compound  space group  system  method  remark  result
monoclinic gallium oxide  -  Si at the Ga position paired with Fe at the Ga position  DFT-HSE06  -  net spin moment (charge +2) 4 μB; net spin moment (charge +1) 5 μB; net spin moment (charge 0) 4 μB
cubic yttrium oxide  -  N at the O position paired with Ge at the Y position  DFT-HSE06  some electrons of Ge_Y–N_O(-3) may be the host's own  net spin moment (charge -3) 1 μB
rhombohedral lanthanum aluminate  R-3c, no. 167  missing La atom paired with Si at the Al position  DFT-HSE06  -  net spin moment (charge -1) 1 μB; net spin moment (charge -2) 0 μB
hexagonal La2O3  P-3m1  Y on La's site next to a vacancy of La  DFT-HSE06  the host may rearrange around Y_La–v_La(-1)  net spin moment (charge -1) 0 μB